| Formula | Space group | System | Method | Result |
|---|---|---|---|---|
| Co2NiAl | P4/mmm | - | optB88-vdW | electronic DOS in a window of about ±0.4 eV centered on the Fermi energy 1.134 states/eV per atom; spin polarisation near the Fermi level -61.22 %; maximum spin magnetic moment on a single atom 1.327 μB |
| BaSi2 | P6/mmm | - | LDA | electronic DOS in a window of about ±0.4 eV centered on the Fermi energy 0.509 states/eV per atom |
| TiTaCu4 | Immm | - | r2SCAN | electronic DOS in a window of about ±0.4 eV centered on the Fermi energy 0.398 states/eV per atom; max. Γ phonon freq. (computed cell) 305.9 cm⁻¹ |
| δ′-NbN | P63/mmc | - | rev-vdW-DF2 | electronic DOS in a window of about ±0.4 eV centered on the Fermi energy 0.214 states/eV per atom |
| Ca2PdIn | No. 123 | In-site Hg, site fraction 1/8 | r2SCAN | electronic DOS in a window of about ±0.4 eV centered on the Fermi energy 0.481 states/eV per atom |
| RhCo2Ni9 | No. 123 | neutral Co-on-Rh antisite, 48 atoms/cell | PBEsol | electronic DOS in a window of about ±0.4 eV centered on the Fermi energy 1.425 states/eV per atom; spin polarisation near the Fermi level -63.32 %; net spin magnetisation per cell 41.44 μB; maximum spin magnetic moment on a single atom 1.809 μB |
| Lu4Si3GeS4 | I-42m | - | optB86b-vdW | electronic DOS in a window of about ±0.4 eV centered on the Fermi energy 0.284 states/eV per atom |
| Cu2SnGeAs4 | No. 82 | - | optPBE-vdW | electronic DOS in a window of about ±0.4 eV centered on the Fermi energy 0.462 states/eV per atom; alloy formation enthalpy from the I-42d parent compounds CuGeAs2 and CuSnAs2 2.574 meV atom⁻¹ |
| Zr4CuSe4S4 | No. 119 | - | SG4 | electronic DOS in a window of about ±0.4 eV centered on the Fermi energy 0.311 states/eV per atom |
| Sc2CoNiZn2 | No. 51 | (1+1) SL | r2SCAN | electronic DOS in a window of about ±0.4 eV centered on the Fermi energy 0.786 states/eV per atom |
| ZrTiPSe2 | No. 10 | - | r2SCAN+D3(BJ) | electronic DOS in a window of about ±0.4 eV centered on the Fermi energy 0.374 states/eV per atom; max. Γ phonon freq. (computed cell) 397.2 cm⁻¹; alloy formation enthalpy from the R-3m parent compounds Ti2PSe2 and Zr2PSe2 28.79 meV atom⁻¹ |
| TaW2Ti | Imm2 | - | HSE06 | electronic DOS in a window of about ±0.4 eV centered on the Fermi energy 0.716 states/eV per atom |
| Y2Ir3GaSi4 | C222 | Pb substituting for Si (site 3 of 3), 1 in 12 | r2SCAN | electronic DOS in a window of about ±0.4 eV centered on the Fermi energy 0.425 states/eV per atom |
| Hf2NiCu3AlGa | No. 156 | biaxially strained by +0.75% in the (0001) plane | OFR2 | electronic DOS in a window of about ±0.4 eV centered on the Fermi energy 0.419 states/eV per atom |
| Ni3W | No. 221 | - | TM | electronic DOS in a window of about ±0.4 eV centered on the Fermi energy 1.320 states/eV per atom; spin polarisation near the Fermi level 31.74 %; maximum spin magnetic moment on a single atom 0.673 μB |
| LaRhCuZn | R3m | - | TM | electronic DOS in a window of about ±0.4 eV centered on the Fermi energy 0.509 states/eV per atom |